Calculated properties

formula & space group & theory & result \\
\hline
AuAlSSe & #156 & DFT (LDA) & unit-cell volume (4 atoms) 90.16 Å³; volume per atom 22.54 Å³ \\
Ti$_2$Au$_4$Ni$_2$B & #139 & SevenNet-l3i5 (machine-learned potential) & unit cell volume 276.1 Å³; number of formula units Z 2 \\